First-principles data

formula  space group  theory  result
Ag4Te2Se  C2/m  r²SCAN  unit cell volume (14 atoms) 338.7 Å³; volume per atom 24.19 Å³
La2CoCuSb4  P-4m2  PET-OMat-S (machine-learned potential)  unit cell volume (Z = 1) 198.0 Å³; volume per atom 24.75 Å³
rock-salt sodium hydride  -  r²SCAN  unit cell volume 110.2 Å³; number of atoms in the cell 8
Ag9Cu  C2/m  EAM (force field)  unit cell volume (Z = 2) 331.7 Å³
In4GaBP6  Cm  PBEsol  unit cell volume (24 atoms) 523.4 Å³
Ag3ReBr2F6  C2/m  r²SCAN  unit cell volume 450.0 Å³; number of formula units Z 2
Ca4CdTe5  I4/mmm  r2SCAN+rVV10  unit cell volume 623.0 Å³; number of atoms in the cell 20
SrRh2Ga2B  P4/mmm  r²SCAN  unit cell volume (6 atoms) 101.0 Å³